| formula | symmetry | case | theory | remark | result |
|---|---|---|---|---|---|
| germanium disulphide | I-42d, no. 122 | cobalt on the germanium site | r2SCAN with HSE06 band edges | - | unpaired electrons (charge +1) 0.00; unpaired electrons (charge 0) 3; unpaired electrons (charge -1) 4; unpaired electrons (charge -2) 3; unpaired electrons (charge -3) 4 |
| Ba2CaUO6 | C2/m | V on U's site | r2SCAN with HSE06 band edges | - | unpaired electrons (charge +2) 1; unpaired electrons (charge +1) 0.00; unpaired electrons (charge -1) 0.00 |
| KNaSmTaO5 | P4/nmm, no. 129 | magnesium on the sodium site | r2SCAN with HSE06 band edges | - | unpaired electrons (charge +1) 0.00; unpaired electrons (charge 0) 1; unpaired electrons (charge -1) 0.00 |
| ordered ZnGe0.5Si0.5P2 | I-4, no. 82 | antimony on the germanium site | r2SCAN with HSE06 band edges | - | unpaired electrons (charge +1) 0.00; unpaired electrons (charge 0) 1; unpaired electrons (charge -1) 0.00 |
| silver tetrachloroaurate | C2/c, no. 15 | native gold interstitial | r2SCAN+rVV10 with HSE06 band edges | further charges may be stable | unpaired electrons (charge +1) 0.00; unpaired electrons (charge 0) 1 |
| MgZnSe2 | Cm | Zn on Se's site, site 2a at 0.93 0 0.32 | r2SCAN+rVV10 with HSE06 band edges | further charges may be stable | unpaired electrons (charge +2) 0.00; unpaired electrons (charge +1) 1; unpaired electrons (charge 0) 0.00; unpaired electrons (charge -1) 1 |
| M-yttrium orthotantalate | - | zirconium on the yttrium site | r2SCAN with HSE06 band edges | - | unpaired electrons (charge +1) 0.00; unpaired electrons (charge 0) 1; unpaired electrons (charge -1) 0.00 |
| In2Si2O7 | C2/m | Al on Si's site | r2SCAN with HSE06 band edges | further charges may be stable | unpaired electrons (charge 0) 1; unpaired electrons (charge -1) 0.00 |
| wurtzite-stannite copper cadmium tin sulphide | - | antimony on the tin site | r2SCAN with HSE06 band edges | - | unpaired electrons (charge +1) 0.00; unpaired electrons (charge 0) 1; unpaired electrons (charge -1) 0.00 |
| antifluorite diberyllium carbide | - | native carbon interstitial | r2SCAN with HSE06 band edges | - | unpaired electrons (charge +2) 0.00; unpaired electrons (charge +1) 1; unpaired electrons (charge 0) 0.00; unpaired electrons (charge -1) 1 |
| beta-distrontium silicate | P2_1/c, no. 14 | lithium on the strontium site, crystallographic site 4e, x/a = 0.31, y/b = 0.16, z/c = 0.08 | r2SCAN with HSE06 band edges | further charges may be stable | unpaired electrons (charge 0) 1; unpaired electrons (charge -1) 0.00 |
| ilmenite-type TiSnO3 | - | chromium on the titanium site | r2SCAN+rVV10 with HSE06 band edges | further charges may be stable | unpaired electrons (charge -1) 3 |